a-Co67B24Si9 / r2SCAN (remark: a learned potential made the glass; this method failed its lab check) / phononic thermal conductivity k_ph at 300 K: 0.89 W/m-K
Cu3Ag in C2/m, No. 12 / r2SCAN / ε_1 at 633 nm: -11 / imaginary part of the dielectric constant at a wavelength of 633 nm: 6.1
x-calcium orthosilicate in P21/c, No. 14 / r2SCAN / number of 3p electrons per silicon atom in filled states: 0.9 / occupied Si 3p band center relative to the valence band maximum: -3.33 eV / number of 2p electrons per oxygen atom in filled states: 5.3 / occupied O 2p band center relative to the valence band maximum: -1.77 eV
Co4Ti3Fe in Im-3m, No. 229 / r2SCAN / softest optical mode frequency at q = 0 (negative if unstable): 161.9 cm⁻¹
Sn3Ge in P-4m2, No. 115 / derived from Boltzmann transport at a constant relaxation time (r²SCAN's bands fitted to HSE06's, with spin-orbit coupling), and from Boltzmann transport with scattering in proportion to the density of states (r²SCAN's bands fitted to HSE06's, with spin-orbit coupling) / undoped Seebeck coefficient at 300 K on which both scattering models agree: -10 μV K⁻¹
PdBi4 in P4/nbm, No. 125 / r²SCAN+rVV10 / G-modulus: 13.4 GPa / Young's modulus: 37.6 GPa / Poisson ratio: 0.40 / mass per unit volume: 11.3 g/cm3 / modulus of hydrostatic compression: 61.7 GPa / universal anisotropy index (5G_V/G_R + K_V/K_R − 6): 2.7
barium zirconium trisulfide (BaZrS3) in C2/m, No. 12 / r²SCAN+rVV10 / energy above hull (E_hull): 65 meV per atom / atomization energy per atom: 5.59 eV/atom / mass per unit volume: 4.22 g/cm3
HgSn4 in P6/mmm, No. 191 / r2SCAN / transport spin polarisation P_t (negative for minority spin): 0.00 % / lowest plasma frequency ω_p along any direction: 8.02 eV / maximum plasma frequency over all directions: 8.79 eV / resistivity–mean free path product: 9.5 10⁻¹⁶ Ω m² / resistivity times electron mean free path along the axis where the product is smallest: 9.1 10⁻¹⁶ Ω m² / resistivity–mean free path product along the least favorable axis: 10.4 10⁻¹⁶ Ω m²
Pnma TiSi(001) on P-3m1 HfSe2(0001) / r²SCAN+rVV10 / smallest cross-interface atomic separation: 2.64 Å / interface dipole: -1.05 eV
BiCuSF2 in Cmcm, No. 63, electrons as charge carriers / r²SCAN + spin-orbit coupling / highest power factor normalised by the relaxation time at 600 K with a Seebeck coefficient of magnitude no less than 100 microvolts per K: 12 ×10¹⁰ W/(m K² s)
chalcopyrite silver thioaluminate in I-42d, No. 122, at p = 0.5 GPa / r2SCAN / lattice parameter along the a axis: 5.719 Å / cell length c: 10.31 Å / mass per unit volume: 3.918 g/cm3 / average nearest-neighbour interatomic distance: 2.331 Å / shortest Al nearest-neighbour distance: 2.255 Å / largest Al–ligand distance in the first coordination shell: 2.255 Å; vs experimental value: AgAlS2 (chalcopyrite, I-42d) at ambient pressure: a = 5.707, c = 10.28 Å (298 K), density = 3.94 g/cm³
CdAs2 in I4122 / r²SCAN and r²SCAN+rVV10 (remark: signs depend on the cell's orientation) / clamped-ion electro-optic coefficient r41: 0.00 pm/V